First-principles data

triclinic ordered Rb0.25K0.75Cl2 [P1]; PET-MAD-S 1.6 (machine-learned potential); volume of the conventional unit cell 396.8 Å³; number of atoms in the cell 12
trigonal Hf2ZrC3 (hafnium zirconium carbide) [P-3m1]; DFT-PBE; cell volume (6 atoms) 76.53 Å³
6R-TaSe2 [R3m]; rVV10; volume of the unit cell (hexagonal axes, 18 atoms) 408.4 Å³; volume per atom 22.69 Å³
cubic intermetallic TiPdPb [F-43m]; r²SCAN0; unit cell volume 240.5 Å³; number of formula units Z 4